H3PS4 [Cm]
functional: HSE06+D3
unit cell volume: 341.7 Å³
number of formula units Z: 2
volume per atom: 21.36 Å³

Mn3GeC [Cmcm]
functional: DFT-r2SCAN
volume of the conventional unit cell (Z = 4): 236.4 Å³
volume per atom: 11.82 Å³

kesterite-type CNTSe
functional: DFT-PBEsol
cell volume V (16 atoms): 343.4 Å³

AlMn2S8Ti3 [R-3m]
functional: DFT-PBEsol
conventional cell volume (hexagonal axes, Z = 3): 755.7 Å³

AgNaO4Sc2 [C2/m]
functional: WC
unit cell volume (Z = 2): 191.9 Å³

H3O3Sc [P2_1/c]
functional: PET-OMat-S+D3(BJ) (machine-learned potential)
cell volume V: 250.0 Å³
number of atoms in the cell: 28
volume per atom: 8.929 Å³

Mg2Cd2ZnTe5 [Imm2]
functional: DFT-r2SCAN
volume of the conventional unit cell (20 atoms): 664.9 Å³

SrAg2Si2 [I4/mmm]
functional: PET-OMat-S (machine-learned potential)
cell volume: 205.0 Å³
number of atoms in the cell: 10

Ge3PdSr2 [Fmmm]
functional: DFT-r2SCAN
unit cell volume: 1176 Å³
number of atoms in the cell: 48

Hg4Se5TeZn2 [P3m1]
functional: HISS
unit cell volume: 332.3 Å³
number of atoms in the cell: 12
volume per atom: 27.69 Å³

CeCoGe3 [I4mm]
functional: DFT-r2SCAN
cell volume V: 180.7 Å³
number of formula units Z: 2

AsGa2In2NP2 [Pmm2]
functional: PET-OMAD-S (machine-learned potential)
cell volume: 164.4 Å³
number of atoms in the cell: 8

AlGaN2 [P3m1]
functional: DFT-r2SCAN
cell volume (4 atoms): 43.67 Å³
volume per atom: 10.92 Å³

Cl4Rb2SZr [P4/mmm]
functional: DFT-r2SCAN
unit cell volume (8 atoms): 258.3 Å³
volume per atom: 32.29 Å³

gallium(III) selenide [I4_1md]
functional: r2SCAN+rVV10
cell volume: 547.6 Å³
number of formula units Z: 4

Fe4O5 [C2/m]
functional: r2SCAN+U
unit-cell volume (Z = 4): 389.9 Å³
volume per atom: 10.83 Å³

ClHS [P-4]
functional: r2SCAN+D4
volume of the unit cell: 226.7 Å³
number of atoms in the cell: 12

Ag4CaSn12 [Im-3]
functional: DFT-r2SCAN
volume of the unit cell (Z = 2): 904.7 Å³

TaVNb2O10 [Cm]
functional: DFT-PBEsol
unit cell volume (28 atoms): 368.9 Å³

CuOTl [Cmcm]
functional: r2SCAN+U
unit cell volume (Z = 4): 228.2 Å³

B5N4Sb [Imm2]
functional: N12
cell volume: 154.5 Å³
number of formula units Z: 2
volume per atom: 7.723 Å³

CrV [Cmmm]
functional: DFT-r2SCAN
volume of the conventional unit cell (Z = 2): 51.12 Å³

Al5InN5Sb [P3m1]
functional: MACE-MPA-0 (machine-learned potential)
unit cell volume: 164.0 Å³
number of atoms in the cell: 12
volume per atom: 13.67 Å³

Al2Be4Ge2MgN8 [P2/c]
functional: DFT-r2SCAN
volume of the unit cell (34 atoms): 321.0 Å³

B6P [R-3m]
functional: DFT-PBE
unit cell volume (hexagonal axes, 42 atoms): 368.8 Å³

CuPd2Ta [P4/mmm]
functional: EAM (force field)
cell volume V: 60.57 Å³
number of formula units Z: 1
volume per atom: 15.14 Å³

F6SrTe [C2/m]
functional: DFT-r2SCAN
conventional cell volume: 250.2 Å³
number of atoms in the cell: 16

Pd14BiPbAs4 [Cmmm]
functional: DFT-PBEsol
volume of the conventional unit cell: 661.2 Å³
number of formula units Z: 2

Ag2CdMg3 [P4/mmm]
functional: DFT-PBEsol
unit cell volume (6 atoms): 111.4 Å³

Cr2MoN3 [P-62c]
functional: DFT-PBE
conventional cell volume (12 atoms): 107.5 Å³

Ti6NO2 [P-31m]
functional: DFT-r2SCAN
unit cell volume (9 atoms): 109.0 Å³
volume per atom: 12.11 Å³

HgO [P3221]
functional: vdW-DF-cx
conventional cell volume: 98.94 Å³
number of formula units Z: 3